We ran PET-OMat-S (machine-learned potential) on B3 MgS and found that its unit cell volume is 184.8 Å³, its number of atoms in the cell is 8 and its volume per atom is 23.10 Å³.